DFT results

With DFT-r2SCAN, we obtain for monoclinic Gd₂O₅Si an isochoric specific heat at 298 K of 0.347 J/(g K).
Calculations on I₃OU (C2/m) with r2SCAN+rVV10 yield an energy of formation of -1.67 eV/atom.
With r2SCAN + spin-orbit coupling, we obtain for Cr₂NiTe₄ (Fd3̄m) a spin magnetisation of 0.35 T.
Calculations on H₁₂N₃O₇P (R3c) with r2SCAN+rVV10 yield an energy above hull of 241 meV/atom, a cohesive energy of 3.72 eV/atom and a density of 1.86 g/cm³.
Calculations on ordered Hg₀.₂₅Zn₀.₇₅Se (Amm2) with DFT-PBEsol (remark: without LO-TO splitting) yield a top optical phonon of 217 cm-1.
With HSE03, we obtain for N₂WZr (P6̄) a density of states within about 0.4 eV of the Fermi level of 0.130 states/eV per atom.
Calculations on CdHfO₃ (R3̄) ((101̄0) in-plane biaxial strain of +0.8%) with DFT-r2SCAN yield a lowest optical phonon at the zone centre (negative if imaginary) of 103.4 cm⁻¹.
With DFT-r2SCAN, we obtain for La3Cu2Zn3 (Cmcm) (remark: metallic, and in good metals electrons carry most of the heat) a bulk over shear modulus of 3.22, a longitudinal sound speed of 3.27 km/s, a transverse sound speed of 1.53 km/s, a mean sound speed of 1.73 km/s, a Debye temperature of 183 K and a minimum lattice thermal conductivity of 0.45 W/(m K).
With r2SCAN+rVV10, we obtain for AgBi₂La (P4/nmm) a states at the Fermi level of 0.31 per eV per atom.
Calculations on Sr2Ir3PdGa4 (P-4m2) with DFT-r2SCAN yield an electrons per atom (filled shells, Ga 4p) of 2.2 and a band centre from the Fermi level (filled shells, Ga 4p) of -3.27 eV.
With r2SCAN+U+rVV10, we obtain for Br₆MnScTl (P3̄1c) a volume of 32.3 Å³/atom.
Calculations on Fe₂F₅·2H₂O (C2/c) with DFT-HSE06 yield a calculated band gap of 1.43 eV.
With DFT-HSE06, we obtain for C₁₁H₁₇NO₃ (P1) a calculated least direct gap of 5.77 eV and a calculated band gap with spin-orbit coupling of 5.77 eV.
Calculations on AgAu₃Sc₂ (P4mm) with DFT-r2SCAN yield an elastic constant (C11) of 153 GPa, an elastic constant (C12) of 112 GPa, an elastic constant (C13) of 88.6 GPa, an elastic constant (C33) of 223 GPa, an elastic constant (C44) of 53.4 GPa and an elastic constant (C66) of 90.5 GPa.
With r2SCAN+DMFT at 600 K with a fixed double counting, we obtain for Al₃C₃Fe (R3m) (double counting: fixed, bands: r2scan, kelvin: 600) a magnetic ions' share of the states at the poorer edge of the gap by DMFT, taken as 0 if there is no gap or a wide band sets it of 0.00 %.
Calculations on Li substituting for Na (site 2 of 2) in KNa2BiBr6 (R3) (1 in 6) with N12 yield a substitution energy of 0.28 eV.
Calculations on GaNaTe₂ (I4/mcm) with r2SCAN+rVV10 yield an energy above hull of 0.0 meV/atom, a cohesive energy of 3.00 eV/atom, a density of 5.10 g/cm³ and a formation energy with spin-orbit coupling of -0.700 eV/atom.
With DFT (LDA), we obtain for FNa₃Te (Pm3̄m) (+3.6% [111] uniaxial strain) a lowest optical phonon at the zone centre (negative if imaginary) of 98.52 cm⁻¹, a mean electronic relative permittivity of 4.256, a long-wavelength refractive index (mean over directions) of 2.063 and a birefringence (extraordinary less ordinary index) of 0.032.
Calculations on NaCr₄Ru(CO)₂₀(C₂HNF₂)₃(CN)F₂ (P1) with DFT-HSE06 yield a calculated least direct gap of 2.31 eV.
With DFT-r2SCAN, we obtain for Fe₃Ni₂ (P4/mmm) a states at the Fermi level per eV per atom of its element (Fe 3d) of 0.67 and a states at the Fermi level per eV per atom of its element (Ni 3d) of 0.40.
With r2SCAN with HSE06 band edges, we obtain for Mo_Zn in Mo₂O₇Zn (P2₁) a transition level above valence band (+1/0) of 3.80 eV, a transition level below conduction band (+1/0) of 1.06 eV, a transition level above valence band (0/-1) of 4.25 eV and a transition level below conduction band (0/-1) of 0.61 eV.
Calculations on InPd₃Sc₂ (P3̄m1) with DFT-r2SCAN yield a plasma frequency of 4.34 eV, a rms Fermi velocity of 4.84 ×10⁵ m/s, a resistivity times mean free path of 13.4 ×10⁻¹⁶ Ω m², a lowest plasma frequency of 4.30 eV, a highest plasma frequency of 4.44 eV and a resistivity times mean free path along best axis of 13.0 ×10⁻¹⁶ Ω m².
With DFT-r2SCAN, we obtain for Pd₄Ru₂Sc₃Zr₃ (I4/mmm) a lowest optical phonon at the zone centre (negative if imaginary) of 69.13 cm⁻¹.
With r2SCAN with HSE06 band edges, we obtain for C_Bi in Bi₂Hf₂PdRu (I4̄2d) (remark: further charges may be stable) a unpaired electrons (charge +2) of 1 and a unpaired electrons (charge 0) of 1.